Calculated properties

Formula, Symmetry, Method, Least plasma energy over polarisations [eV], Ratio of the second-greatest to the greatest of the three principal plasma energies, Share of sunlight that a flat surface absorbs [%], Transmittance of daylight through a film 200 nm thick [%], Plasmonic quality −ε1/ε2 at 555 nm, Reflectance at 555 nm [%]
CaBa₅P₃, #157, r2SCAN, 0.96, 1, 75, 1, 0.00, 24